Computed values

Task: estimate the r2SCAN+rVV10 with HSE06 band edges result for the point defect F_{O} in Na₂CaP₂S₆·8H₂O in C2/c (8f (0.01, 0.04, 0.65)).
Answer: ZPL for capture of a valence-band hole (initial charge state 0) 2.62 eV, E_rel (h⁺ capture at q = 0) 1.38 eV, mean phonon energy of the q → q + 1 hole-capture transition with q = 0 55 meV, lower-bound Huang-Rhys factor for capture of a hole by the defect with charge 0 25.1, classical barrier ΔEb for non-radiative hole capture in the 0 charge state 0.28 eV and free-to-bound emission peak (radiative hole capture, initial q = 0) 1.23 eV

Q: What does r2SCAN with HSE06 band edges give for the point defect N_{O} in ordered Hg₀.₅Cd₀.₅O in C2/m (remark: The perfect crystal gains by a distortion that a defect or a carrier set off in another calculation, so it is probably unstable at 0 K, and these numbers are for the undistorted form)?
A: The ZPL for capture of a valence-band hole (initial charge state -1) is 1.62 eV, the E_rel (h⁺ capture at q = -1) is 0.32 eV, the mean phonon energy of the q → q + 1 hole-capture transition with q = -1 is 37 meV and the free-to-bound emission peak (radiative hole capture, initial q = -1) is 1.30 eV.

Task: estimate the r2SCAN with HSE06 band edges result for the point defect Ta_{W} in Li₂W₂O₇ in P1̄ (Wyckoff position 2i (0.19, 0.95, 0.84)) (remark: further charges may be stable).
Answer: ZPL of the conduction-band-to-defect transition (initial charge state 0) 3.81 eV

Task: estimate the r2SCAN with HSE06 band edges result for the point defect Mn_{Hf} in CuScHfSe₄ in Imma.
Answer: ZPL for capture of a valence-band hole (initial charge state -1) 0.32 eV and E_rel (h⁺ capture at q = -1) 0.13 eV

Q: What does r2SCAN+rVV10 with HSE06 band edges give for the point defect Ptᵢ in antifluorite K₂PtCl₆ in Fm3̄m (remark: further charges may be stable)?
A: The ZPL of the conduction-band-to-defect transition (initial charge state +2) is 1.53 eV, the dFC (electron capture, initial charge state +2) is 0.48 eV, the average phonon energy for electron capture in charge state +2 is 34 meV, the HR factor S, lower limit (e⁻ capture, charge state +2) is 13.9, the classical NMP barrier (e⁻ capture, initial charge state +2) is 0.58 eV and the PL peak position for radiative electron capture by the +2 charge state is 1.06 eV.

Q: What does DD-RSH-CAM give for the point defect Cd_{C} in 4H-SiC (2b site (1/3, 2/3, 0.44)) (remark: further charges may be stable)?
A: The ZPL of the conduction-band-to-defect transition (initial charge state +2) is 1.74 eV, the dFC (electron capture, initial charge state +2) is 0.24 eV, the average phonon energy for electron capture in charge state +2 is 76 meV, the HR factor S, lower limit (e⁻ capture, charge state +2) is 3.1, the classical NMP barrier (e⁻ capture, initial charge state +2) is 2.38 eV and the PL peak position for radiative electron capture by the +2 charge state is 1.50 eV.

Task: estimate the r2SCAN+rVV10 with HSE06 band edges result for the point defect S_{P} in AsP₅ in Cm (position 2a, x/a = 0.26, y/b = 0, z/c = 0.14).
Answer: ZPL for capture of a valence-band hole (initial charge state -1) 0.54 eV and classical barrier ΔEb for non-radiative hole capture in the -1 charge state 0.01 eV

Task: estimate the r2SCAN with HSE06 band edges result for Sc on Hf's site in Na5Hf2F13 in C2/m (remark: further charges may be stable).
Answer: ZPL of the conduction-band-to-defect transition (initial charge state 0) 5.55 eV, dFC (electron capture, initial charge state 0) 2.75 eV, average phonon energy for electron capture in charge state 0 58 meV, HR factor S, lower limit (e⁻ capture, charge state 0) 47.5, classical NMP barrier (e⁻ capture, initial charge state 0) 0.71 eV and PL peak position for radiative electron capture by the 0 charge state 2.80 eV

Task: estimate the r2SCAN with HSE06 band edges result for La on Ca's site in Ca2MgWO6 in P21/c (remark: further charges may be stable).
Answer: ZPL for capture of a valence-band hole (initial charge state 0) 3.95 eV, E_rel (h⁺ capture at q = 0) 0.92 eV, mean phonon energy of the q → q + 1 hole-capture transition with q = 0 81 meV, lower-bound Huang-Rhys factor for capture of a hole by the defect with charge 0 11.5, classical barrier ΔEb for non-radiative hole capture in the 0 charge state 2.48 eV and free-to-bound emission peak (radiative hole capture, initial q = 0) 3.03 eV

Task: estimate the r2SCAN with HSE06 band edges result for the point defect V_{Ca} in alpha-CaSiN₂ (8c position, (x, y, z) = (0.24, 0.51, 0.57)).
Answer: ZPL of the conduction-band-to-defect transition (initial charge state -1) 3.91 eV, dFC (electron capture, initial charge state -1) 0.83 eV, average phonon energy for electron capture in charge state -1 78 meV, HR factor S, lower limit (e⁻ capture, charge state -1) 10.6, classical NMP barrier (e⁻ capture, initial charge state -1) 2.87 eV and PL peak position for radiative electron capture by the -1 charge state 3.08 eV

Q: What does r2SCAN with HSE06 band edges give for the point defect Al_{Ge} in melilite-type Ba₂MgGe₂O₇?
A: The ZPL of the conduction-band-to-defect transition (initial charge state 0) is 3.98 eV, the dFC (electron capture, initial charge state 0) is 1.00 eV, the average phonon energy for electron capture in charge state 0 is 50 meV, the HR factor S, lower limit (e⁻ capture, charge state 0) is 19.9 and the PL peak position for radiative electron capture by the 0 charge state is 2.98 eV.

Q: What does r2SCAN+rVV10 with HSE06 band edges give for the point defect Al_{Sb} in rhombohedral SbI₃ in R3̄ (remark: further charges may be stable)?
A: The ZPL for capture of a valence-band hole (initial charge state -1) is 2.33 eV, the E_rel (h⁺ capture at q = -1) is 0.54 eV, the mean phonon energy of the q → q + 1 hole-capture transition with q = -1 is 14 meV, the lower-bound Huang-Rhys factor for capture of a hole by the defect with charge -1 is 39.7, the classical barrier ΔEb for non-radiative hole capture in the -1 charge state is 1.49 eV and the free-to-bound emission peak (radiative hole capture, initial q = -1) is 1.79 eV.

Task: estimate the r2SCAN with HSE06 band edges result for the point defect Ca_{Pd} in Ca₂PdO₄ in Pbam (remark: further charges may be stable).
Answer: ZPL of the conduction-band-to-defect transition (initial charge state -1) 1.68 eV, dFC (electron capture, initial charge state -1) 0.38 eV, average phonon energy for electron capture in charge state -1 61 meV, HR factor S, lower limit (e⁻ capture, charge state -1) 6.2, classical NMP barrier (e⁻ capture, initial charge state -1) 1.10 eV and PL peak position for radiative electron capture by the -1 charge state 1.29 eV

Q: What does r2SCAN with HSE06 band edges give for the point defect P_{Si} in chalcopyrite BeSiAs₂?
A: The ZPL for capture of a valence-band hole (initial charge state 0) is 1.27 eV, the E_rel (h⁺ capture at q = 0) is 0.15 eV, the mean phonon energy of the q → q + 1 hole-capture transition with q = 0 is 36 meV, the lower-bound Huang-Rhys factor for capture of a hole by the defect with charge 0 is 4.1, the classical barrier ΔEb for non-radiative hole capture in the 0 charge state is 2.14 eV and the free-to-bound emission peak (radiative hole capture, initial q = 0) is 1.12 eV.

Task: estimate the r2SCAN with HSE06 band edges result for the point defect Mn_{Mo} in Bi₂Mo₃O₁₂ in P2₁/c (at (0.26, 0.13, 0.8) on a 4e lattice site).
Answer: ZPL of the conduction-band-to-defect transition (initial charge state 0) 2.12 eV, dFC (electron capture, initial charge state 0) 0.89 eV, average phonon energy for electron capture in charge state 0 70 meV, PL peak position for radiative electron capture by the 0 charge state 1.23 eV and FWHM at 300 K of the luminescence from electron capture by a centre of charge 0 0.63 eV

Task: estimate the r2SCAN with HSE06 band edges result for Al on Zr's site in BaZr4(PO4)6 in R-3 (site 6c at 0 0 0.15) (remark: further charges may be stable).
Answer: ZPL of the conduction-band-to-defect transition (initial charge state 0) 4.71 eV, dFC (electron capture, initial charge state 0) 1.53 eV, average phonon energy for electron capture in charge state 0 86 meV, classical NMP barrier (e⁻ capture, initial charge state 0) 1.66 eV, PL peak position for radiative electron capture by the 0 charge state 3.18 eV and FWHM at 300 K of the luminescence from electron capture by a centre of charge 0 0.88 eV